r²SCAN + spin-orbit coupling run on SnS (stannous sulfide) (space group Cmcm), holes (remark: The undoped crystal's own electrons and holes change the coefficient by 10 μV/K or more up to 10¹⁹ per cm³ at 900 K, and the second set's often at heavier doping and lower temperature too. Those values hang on the gap, and on giving electrons and holes the same relaxation time. r2SCAN usually makes a gap too narrow. HSE06 gives these bands a gap of 1.31 eV) finished: Seebeck coefficient at 600 K (doping 1e+18 per cm³) = 668 μV/K, Seebeck coefficient at 600 K (doping 1e+19 per cm³) = 471 μV/K, Seebeck coefficient at 600 K (doping 1e+20 per cm³) = 273 μV/K, Seebeck coefficient at 600 K (doping 1e+21 per cm³) = 91 μV/K